Calculated properties

Formula; Symmetry; System; measured; Functional; Bulk modulus [GPa]
TbNiB4; I4/mmm; -; -; DFT-r2SCAN; 198
MnZnGe; P4/nmm; -; -; DFT-r2SCAN; 71
YCu4Ga; Cmmm; -; -; DFT-r2SCAN; 121
FrNa2Cu3P2; R-3m; -; -; PET-MAD-S 1.6 (machine-learned potential); 31
LaNi4Cu8; I4/mmm; -; -; DFT-r2SCAN; 144
RbTh2Se6; Immm; -; -; r2SCAN+rVV10; 44
NbRhPt4; Cmmm; -; -; DFT-r2SCAN; 262
FePt3Cu2; Cmmm; -; -; DFT-r2SCAN; 215
Y3CoAl3; C2/m; -; -; DFT-r2SCAN; 68
yttrium oxide bromide; P4/nmm; -; -; r2SCAN+rVV10; 41
La2Ni4ZnAs3; P-4m2; -; -; DFT-r2SCAN; 123
Zr2AuSb3; P-4m2; -; -; r2SCAN+rVV10; 107
ScZrGa4; Immm; -; -; DFT-r2SCAN; 103
Mn13Sn3; Pm-3m; -; -; PET-OMat-S (machine-learned potential); 69
Ca11Al14O32; C2; -; -; DFT-r2SCAN; 98
ordered Sc2Ge0.75Si0.25Te; R-3m; -; -; DFT-r2SCAN; 72
Zr4NbN4; I4/m; on the lattice of Ti4NbN4; -; MACE-MPA-0 (machine-learned potential); 503
MnGaAl2; I4/mmm; -; -; DFT (LDA); 134
GdBi17Te17Se18S; P1; -; -; r2SCAN+rVV10; 29
CaLaZn2As2; P-3m1; -; -; DFT-PBEsol; 61
Ti4CoSn; P4/mcc; -; -; DFT-PBEsol; 126
Hf6ScGaN; P3m1; -; -; PET-OMat-S (machine-learned potential); 109
diopside (CaMgSi2O6); C2/c; -; bulk modulus 113 GPa (diopside, single crystal, isothermal, static compression); DFT (LDA); 121
Ba2Ag4GaSn3; P-4m2; -; -; DFT-r2SCAN; 54
Tb2FeCo2; Immm; -; -; DFT-r2SCAN; 94
silicon monophosphide; C2/m; -; -; r2SCAN+rVV10; 35
NaPrTe2; I41/amd; -; -; r2SCAN+rVV10; 37
Ti4VBi2; I4/mcm; -; -; DFT-r2SCAN; 71
Sc4Ag3Au; P4/mmm; -; -; DFT-r2SCAN; 95
La3RhIn3Sn2; P-62m; -; -; DFT-r2SCAN; 64
Y2CoRhGa4; Amm2; -; -; DFT-r2SCAN; 98
Pd7InBi2P2; I4/mmm; -; -; DFT-r2SCAN; 116